Simulation summary

Formula & Space group & Functional & Result & experiment \\
\hline
inverse perovskite InTi$_3$N & - & r2SCAN & energy above hull (E$_{hull}$) 28 meV per atom; crystal binding energy relative to isolated atoms 5.22 eV/atom; density of states at the Fermi level 0.43 per eV per atom; bare Sommerfeld coefficient 5.00 mJ/(mol K²); crystallographic density D$_x$ 6.13 g/cm3 & density 6.15 g/cm³ (cubic, X-ray density) \\
TaSnTe$_2$ & No. 187 & r²SCAN+rVV10 & energy above hull (E$_{hull}$) 113 meV per atom; crystal binding energy relative to isolated atoms 4.43 eV/atom; density of states at the Fermi level 0.54 per eV per atom; bare Sommerfeld coefficient 5.12 mJ/(mol K²); crystallographic density D$_x$ 8.21 g/cm3; energy of formation including the spin-orbit interaction -0.215 eV/atom & - \\
CrIr2 & Pnma & r2SCAN & energy above hull (E$_{hull}$) 71 meV per atom; crystal binding energy relative to isolated atoms 6.09 eV/atom; density of states at the Fermi level 0.42 per eV per atom; bare Sommerfeld coefficient 3.00 mJ/(mol K²); crystallographic density D$_x$ 17.77 g/cm3; energy of formation including the spin-orbit interaction -0.182 eV/atom & - \\
GaZn$_6$Ag & No. 38 & r2SCAN & energy above hull (E$_{hull}$) 64 meV per atom; crystal binding energy relative to isolated atoms 1.78 eV/atom; density of states at the Fermi level 0.27 per eV per atom; bare Sommerfeld coefficient 5.12 mJ/(mol K²); crystallographic density D$_x$ 7.90 g/cm3 & - \\
SrMoCoP2 & I-4m2 & r2SCAN & energy above hull (E$_{hull}$) 78 meV per atom; crystal binding energy relative to isolated atoms 4.55 eV/atom; density of states at the Fermi level 0.64 per eV per atom; bare Sommerfeld coefficient 7.55 mJ/(mol K²); crystallographic density D$_x$ 5.47 g/cm3 & - \\
Rh$_9$FeTa$_2$ & No. 123 & r2SCAN & energy above hull (E$_{hull}$) 11 meV per atom; crystal binding energy relative to isolated atoms 6.26 eV/atom; density of states at the Fermi level 0.61 per eV per atom; bare Sommerfeld coefficient 17.2 mJ/(mol K²); crystallographic density D$_x$ 13.16 g/cm3; energy of formation including the spin-orbit interaction -0.461 eV/atom & - \\
In$_2$MgLa$_9$ & No. 123 & r2SCAN & energy above hull (E$_{hull}$) 19 meV per atom; crystal binding energy relative to isolated atoms 3.76 eV/atom; density of states at the Fermi level 1.09 per eV per atom; bare Sommerfeld coefficient 30.8 mJ/(mol K²); crystallographic density D$_x$ 6.28 g/cm3 & - \\
Sn$_4$AsTe$_2$Se & No. 10 & r²SCAN+rVV10 & energy above hull (E$_{hull}$) 41 meV per atom; crystal binding energy relative to isolated atoms 3.32 eV/atom; density of states at the Fermi level 0.33 per eV per atom; bare Sommerfeld coefficient 6.24 mJ/(mol K²); crystallographic density D$_x$ 6.55 g/cm3; energy of formation including the spin-orbit interaction -0.234 eV/atom & - \\
Ca2Ag4Zn3In & P-4m2 & r2SCAN & energy above hull (E$_{hull}$) 68 meV per atom; crystal binding energy relative to isolated atoms 2.46 eV/atom; density of states at the Fermi level 0.43 per eV per atom; bare Sommerfeld coefficient 10.1 mJ/(mol K²); crystallographic density D$_x$ 6.50 g/cm3 & - \\
SnSr$_2$TeSe$_5$ & No. 36 & r²SCAN+rVV10 & energy above hull (E$_{hull}$) 119 meV per atom; crystal binding energy relative to isolated atoms 3.72 eV/atom; density of states at the Fermi level 0.11 per eV per atom; bare Sommerfeld coefficient 2.43 mJ/(mol K²); crystallographic density D$_x$ 5.19 g/cm3; energy of formation including the spin-orbit interaction -1.119 eV/atom & - \\
B$_4$Co$_4$Er & P4$_2$/nmc & r2SCAN & energy above hull (E$_{hull}$) 0.0 meV per atom; density of states at the Fermi level 0.34 per eV per atom; bare Sommerfeld coefficient 7.29 mJ/(mol K²); crystallographic density D$_x$ 8.68 g/cm3; total magnetic moment μ$_{tot}$ excluding 4f electrons 0.00 μB per formula unit & - \\
Cr$_2$CuS$_4$ & No. 62 & r2SCAN & energy above hull (E$_{hull}$) 103 meV per atom; crystal binding energy relative to isolated atoms 4.03 eV/atom; density of states at the Fermi level 0.52 per eV per atom; bare Sommerfeld coefficient 8.68 mJ/(mol K²); crystallographic density D$_x$ 4.14 g/cm3 & - \\